Formula; Symmetry; Functional; Result
MnInCrS4; Imma, #74; r2SCAN; "vibrational entropy (50 K) 15.4 J/(mol K); vibrational entropy (100 K) 54.6 J/(mol K); vibrational entropy (200 K) 134.4 J/(mol K); vibrational entropy (298 K) 194.6 J/(mol K); vibrational entropy (600 K) 310.1 J/(mol K); vibrational entropy (1000 K) 397.6 J/(mol K)"
TiTaN; Pnma, #62; r2SCAN; "energy above hull 55 meV/atom; cohesive energy 7.06 eV/atom; states at Fermi level 0.28 per eV per atom; unenhanced Sommerfeld coefficient 1.95 mJ/(mol K²); density 10.53 g/cm³; formation energy with spin-orbit coupling -1.253 eV/atom"